Simulation summary

| Compound | Space group | System | Method | r2SCAN electronic specific heat coefficient γ, including any spin-orbit correction [mJ/(mol K²)] |
|---|---|---|---|---|
| Nb3B2C2 | #166 | spin-orbit: if heavy | r2SCAN with the coupling to phonons | 7.39 |
| Y3AlO | Pm-3m | spin-orbit: if heavy | r2SCAN with the coupling to phonons | 9.77 |
| CaGa2Al2Ti5N10 | P3m1 | spin-orbit: if heavy | r2SCAN with the coupling to phonons | 24.78 |
| Sr2CuSi3 (strontium copper silicide) | #69 | - | r2SCAN with the coupling to phonons | 1.92 |
| BaAg4Ge2 (barium silver germanide) | #65 | - | r2SCAN with the coupling to phonons | 9.74 |
| Heusler Ru2TiAl | - | spin-orbit: if heavy | r2SCAN with the coupling to phonons | 12.41 |